CaFeSb2O6 in R3 by OFR2 (remark: another spin order may be lower) → total spin moment 4.0 μB per formula unit
B2 HfRu in Pm-3m by RPBE → total spin moment 0.00 μB per formula unit